monoclinic Pb2TeO5 (space group C2/c, No. 15) by PBEsol -> unit cell volume 470.4 Å³, number of atoms in the cell 32, volume per atom 14.70 Å³
orthorhombic HfSnO4 (space group Cmmm, No. 65) by PBEsol -> unit cell volume 147.7 Å³, number of atoms in the cell 12
Rh3Co2 (space group Cmmm) by BEEF-vdW -> cell volume V 132.6 Å³, number of formula units Z 2
monoclinic ordered TiSi0.5Ge1.5 (space group C2, No. 5) by PBEsol -> unit cell volume 181.1 Å³, number of atoms in the cell 12, volume per atom 15.09 Å³
monoclinic In2Al4Se3S3 (space group Cm, No. 8) by rVV10 -> unit cell volume (Z = 2) 616.5 Å³
trigonal V6AsN2 (space group P312, No. 149) by PET-OMAD-S (machine-learned potential) -> unit cell volume 108.2 Å³, number of atoms in the cell 9, volume per atom 12.02 Å³
tetragonal Zr3Te2 (space group I4/mmm, No. 139) by r²SCAN -> conventional cell volume (Z = 2) 265.6 Å³, volume per atom 26.56 Å³
trigonal MgCr2N3 (space group P-3m1, No. 164) by r²SCAN -> volume of the conventional unit cell (Z = 1) 54.24 Å³, volume per atom 9.040 Å³